{"compound": "Ag4ZnS3", "space_group": "Cc", "method": "r²SCAN+rVV10", "net moment [μB/formula unit]": 0.00}
{"compound": "rhombohedral CaO2Tl2", "space_group": "R-3m", "method": "r2SCAN", "net moment [μB/formula unit]": 0.00}
{"compound": "rhombohedral GeO6SnSr2", "space_group": "R-3", "method": "r2SCAN", "net moment [μB/formula unit]": 0.00}
{"compound": "rhombohedral In3O6W", "space_group": "R-3", "method": "r2SCAN", "net moment [μB/formula unit]": 0.00}
{"compound": "tetragonal BaNa2S4", "space_group": "I4/mcm", "method": "r²SCAN+rVV10", "net moment [μB/formula unit]": 0.00}
{"compound": "monoclinic Br2CrH4O2", "space_group": "C2/m", "method": "AM05+U+SOC", "net moment [μB/formula unit]": 4.00}
{"compound": "monoclinic AsLaS4", "space_group": "P2_1/m", "method": "rev-vdW-DF2", "net moment [μB/formula unit]": 0.00}
{"compound": "CdSnSb2", "space_group": "I-42d", "method": "r²SCAN+rVV10", "net moment [μB/formula unit]": 0.00}
{"compound": "orthorhombic MoO4P", "space_group": "Cmcm", "method": "r2SCAN", "net moment [μB/formula unit]": 0.00}
{"compound": "rhombohedral HfN2U", "space_group": "R-3m", "method": "HSE06", "net moment [μB/formula unit]": 2.26}
{"compound": "triclinic Cu10MgO26P6", "space_group": "P-1", "method": "r²SCAN+U", "net moment [μB/formula unit]": 0.00}
{"compound": "NiAsO4", "space_group": "I41md", "method": "r2SCAN", "net moment [μB/formula unit]": 1.00}
{"compound": "tetragonal Fe5Sn7", "space_group": "I4mm", "method": "r2SCAN", "net moment [μB/formula unit]": 0.00}
{"compound": "monoclinic MnO2Sr2Te2Zn", "space_group": "Cm", "method": "HSE06", "net moment [μB/formula unit]": 0.00}
{"compound": "rhombohedral F6FeRu", "space_group": "R-3", "method": "r²SCAN+rVV10", "net moment [μB/formula unit]": 0.00}
{"compound": "tetragonal N2NaV", "space_group": "P4_12_12", "method": "r2SCAN", "net moment [μB/formula unit]": 0.00}
{"compound": "tetragonal F3NY2", "space_group": "P4_2/mcm", "method": "r2SCAN", "net moment [μB/formula unit]": 0.00}
{"compound": "monoclinic Ca2CrO6Ti", "space_group": "P2_1/c", "method": "r²SCAN+U", "net moment [μB/formula unit]": 2.0}
{"compound": "K13Ag2P5", "space_group": "P63/mmc", "method": "r²SCAN+rVV10", "net moment [μB/formula unit]": 0.00}
{"compound": "tetragonal HY", "space_group": "P4/mmm", "method": "PBE", "net moment [μB/formula unit]": 0.19}
{"compound": "tetragonal Mn5Si16V3", "space_group": "I4/mmm", "method": "r2SCAN", "net moment [μB/formula unit]": 0.00}
{"compound": "OsCl2F6", "space_group": "R-3", "method": "r2SCAN", "remark": "another spin order may be lower", "net moment [μB/formula unit]": 2.00}
{"compound": "CeAgSi2", "space_group": "Cmcm", "method": "r2SCAN", "remark": "other calculations of this phase find no net moment", "net moment [μB/formula unit]": 0.63}
{"compound": "rhombohedral CoF6Os", "space_group": "R-3", "method": "r²SCAN+U", "net moment [μB/formula unit]": 1.00}
{"compound": "Ag2Ru2O7", "space_group": "Fd-3m", "method": "r²SCANh", "remark": "the magnetic order is undecided", "net moment [μB/formula unit]": 4.00}
{"compound": "Ni31Si", "space_group": "I4/mmm", "method": "r2SCAN", "net moment [μB/formula unit]": 21.46}
{"compound": "Ni5Au", "space_group": "P4/mmm", "method": "r2SCAN", "remark": "another spin order may be lower", "net moment [μB/formula unit]": 3.58}
{"compound": "triclinic BiGeSe4", "space_group": "P-1", "method": "r²SCAN+rVV10", "net moment [μB/formula unit]": 0.00}
{"compound": "monoclinic AlAsO4Sn", "space_group": "P2_1", "method": "r²SCAN+rVV10", "net moment [μB/formula unit]": 0.00}
{"compound": "tetragonal O6Os2Pd", "space_group": "P4_2/mnm", "method": "PBEsol", "net moment [μB/formula unit]": 0.00}
{"compound": "orthorhombic Ge3Si3U2", "space_group": "Pmmm", "method": "r2SCAN", "net moment [μB/formula unit]": 0.00}
{"compound": "orthorhombic BiIr2O7", "space_group": "Imma", "method": "r²SCAN+rVV10", "remark": "the magnetic order is undecided", "net moment [μB/formula unit]": 0.00}